| Formula | Symmetry | Functional | Result |
|---|---|---|---|
| BiSbSe3 | R3m | PBE+D3(BJ) | cell volume V (hexagonal axes) 407.8 Å³; number of atoms in the cell 15 |
| hexagonal La1 Pd1 Si1 | P-6m2 | HISS+SOC | unit cell volume (3 atoms) 67.30 Å³ |
| Sc2MoN2O2 | P-6m2 | MACE-MPA-0 (machine-learned potential) | unit cell volume 88.31 Å³; number of formula units Z 1 |
| cubic Ca1 La1 O6 Ru2 | Fm-3m | revPBE | unit cell volume (40 atoms) 503.2 Å³ |
| YBiO2Cl2 | P4mm | DFT (r2SCAN) | volume of the conventional unit cell (Z = 1) 106.6 Å³ |
| rhombohedral C1 Hf2 Mg1 | R3m | DFT (r2SCAN) | conventional cell volume (hexagonal axes, 12 atoms) 218.8 Å³ |
| monoclinic Fe1 Ni4 Pt2 | C2/m | PET-OMat-S (machine-learned potential) | unit cell volume (14 atoms) 172.0 Å³ |
| tetragonal Mo1 Pt4 | I4/m | PET-MAD-S 1.6 (machine-learned potential) | unit cell volume 152.2 Å³; number of formula units Z 2 |
| orthorhombic In1 N3 Y2 | Immm | DFT (PBE) | unit-cell volume (12 atoms) 170.6 Å³; volume per atom 14.22 Å³ |
| tetragonal Si1 Ta1 Ti1 | I4/mmm | r2SCAN+rVV10 | volume of the unit cell (12 atoms) 185.3 Å³; volume per atom 15.45 Å³ |
| TlCuS | Pnma | DFT (r2SCAN) | cell volume V (Z = 4) 257.0 Å³; volume per atom 21.42 Å³ |
| zinc blende SiGe | F-43m | PET-OMAD-S (machine-learned potential) | volume of the unit cell 169.6 Å³; number of formula units Z 4; volume per atom 21.20 Å³ |
| C3H12InN | R3m | HSE06+D3 | volume of the conventional unit cell (hexagonal axes) 533.1 Å³; number of formula units Z 3; volume per atom 10.45 Å³ |
| monoclinic Au2 Br6 Ce1 | C2/c | r2SCAN+rVV10 | volume of the conventional unit cell (36 atoms) 1136 Å³ |
| orthorhombic Cd1 Cu7 F32 Sr8 | Immm | r2SCAN+U | unit cell volume 1373 Å³; number of atoms in the cell 96; volume per atom 14.30 Å³ |
| rock salt HfN | Fm-3m | DFT (PBEsol) | cell volume (Z = 4) 90.53 Å³ |
| CdZnO2 | R3m | DFT (PBEsol) | volume of the unit cell (hexagonal axes) 165.4 Å³; number of formula units Z 3; volume per atom 13.78 Å³ |
| tetragonal Cs2 O4 Te1 | I4/mmm | DFT (PBEsol) | unit cell volume 252.1 Å³; number of atoms in the cell 14; volume per atom 18.01 Å³ |
| cubic Ba2 Bi1 Ca1 O6 | Fm-3m | r2SCAN+rVV10 | volume of the unit cell 640.4 Å³; number of atoms in the cell 40 |
| Fe3Co | Cmmm | DFT (r2SCAN) | unit cell volume (8 atoms) 91.92 Å³ |
| Y2Co2Zn | Immm | DFT (r2SCAN) | conventional cell volume (10 atoms) 180.6 Å³ |
| BaSr2CaSe2S2 | P2/m | r2SCAN+D3(BJ)-ATM | volume of the conventional unit cell 234.2 Å³; number of atoms in the cell 8 |
| monoclinic Hf5 Mg3 Zr1 | Cm | DFT (r2SCAN) | volume of the conventional unit cell 408.6 Å³; number of atoms in the cell 18 |
| In3GaTeSe3 | P3m1 | PBE+D3 | cell volume V (8 atoms) 241.5 Å³ |
| PtSe | P42/mmc | DFT (r2SCAN) | volume of the conventional unit cell (4 atoms) 86.60 Å³ |
| rhombohedral Se1 Te2 Zr3 | R32 | hybrid DFT (HSE06) | conventional cell volume (hexagonal axes) 403.6 Å³; number of formula units Z 3; volume per atom 22.42 Å³ |
| PtPd2NiSi4 | P4mm | MACE-MPA-0 (machine-learned potential) | unit cell volume (Z = 1) 109.4 Å³ |
| VOsC2 | Pnma | DFT (PBE) | unit cell volume (Z = 4) 162.6 Å³ |
| Ca2CoCuO4 | Cmmm | CHGNet 0.3.0 (machine-learned potential) | unit-cell volume 199.2 Å³; number of atoms in the cell 16 |
| orthorhombic Mo3 Ta1 | Immm | EAM (force field) | unit cell volume 128.9 Å³; number of atoms in the cell 8 |
| orthorhombic Hf1 Nb4 Ta1 W4 Zr2 | Pmm2 | DFT (LDA) | unit-cell volume 216.2 Å³; number of formula units Z 1 |
| cubic Ga2 S4 Zn1 | Fd-3m | DFT (PBEsol) | unit cell volume 1027 Å³; number of formula units Z 8 |